First-principles data

With PBEsol+DMFT, we obtain for Cs2NiBr5 in P4/mmm, No. 123 an electronic specific heat coefficient of 15.864 mJ/(mol K²).
Calculations on barium metatantalate (BaTa2O6) in P4/mmm, No. 123 with DFT (PBEsol) yield a constant-pressure heat capacity (Cp) at 300 K of 181.26 J/(mol K), a standard entropy at 298.15 K of 201.06 J/(mol K), an isotropically averaged refractive index n(λ → ∞) of 2.342 and an optical birefringence (extraordinary minus ordinary) of -0.035.
With r2SCAN meta-GGA, we obtain for HfTiRh in P4/mmm, No. 123 a formation energy relative to the convex hull of 31 meV atom⁻¹, a crystal binding energy relative to isolated atoms of 6.12 eV atom⁻¹, an electronic density of states at the Fermi level N(E_F) of 0.59 per eV per atom, an unrenormalized Sommerfeld coefficient γ_0 of 4.17 mJ/(mol K²), a crystallographic density D_x of 10.77 g/cc and a ΔE_f with SOC of -0.628 eV atom⁻¹.
With r2SCAN meta-GGA, we obtain for V8Rh in I4/mmm, No. 139 a formation energy relative to the convex hull of 2 meV atom⁻¹, a crystal binding energy relative to isolated atoms of 4.95 eV atom⁻¹, an electronic density of states at the Fermi level N(E_F) of 1.14 per eV per atom, an unrenormalized Sommerfeld coefficient γ_0 of 24.12 mJ/(mol K²) and a crystallographic density D_x of 7.13 g/cc.